{"formula": "SrCa2P2", "sg": "P-3m1", "xc": "AFQMC on cohesion (with the RPA's size correction)", "cohesive energy by AFQMC [eV per atom]": 3.735, "share of the cohesive energy that comes from correlation [%]": 36}